PET-MAD-S 1.6 (machine-learned potential) run on Cu2HgSiS4 (space group No. 121) finished: volume of the conventional unit cell = 307.3 Å³, number of atoms in the cell = 16
r²SCAN run on ZrSiS (space group No. 129) finished: unit cell volume (Z = 2) = 102.6 Å³, volume per atom = 17.10 Å³